According to the study of adsorption in HSE06 (starting from r²SCAN+rVV10's structures), the (100) surface of Ag2ZnSnTe4 [I-4] has a HSE06 adsorption energy of CO of -0.38 eV. According to r²SCAN shifted to the HSE06 gap, Ag₇PS₆ [P2₁3] has a direct optical absorption coefficient α at λ = 589 nm of 2.3 per μm and a photovoltaic efficiency limit of a 0.5 μm film from direct optical transitions of 21.8 %. According to DFT-r2SCAN, Ga₄In₂Mg [Cmmm] has a modulus of the indium nuclear quadrupole coupling e²Qq/h of 62.0 MHz and a highest NQR transition frequency for In of 10.3 MHz. According to DFT-r2SCAN, the (010) facet of O₄WZn₂ [C2/c] has a surface energy γ of 0.3 J/m2. According to r²SCAN+U, F₇O₅V₄ [P2₁] has an energy above the convex hull of 11 meV/atom and a mass density of 3.52 g/cm³. At the phonons at Γ and the response to a field (r²SCAN+U+rVV10) level, Cl₅CuTe [P1̄] shows a static relative permittivity supplied to AMSET of 11.0 and an effective polar optical phonon energy of 28 meV. According to DFT-PBEsol, Mn3Cu5 [P2/m] has an incompressibility of 141 GPa. At the r²SCAN shifted to the HSE06 gap level, NbO₄PbRb [P2₁/m] shows a principal refractive index at 589 nm (axis nearly normal to the ab plane) of 1.82, a refractive index n along [010] at λ = 589 nm of 1.88 and a refractive index at 589 nm for light polarized at 10° to a of 1.90.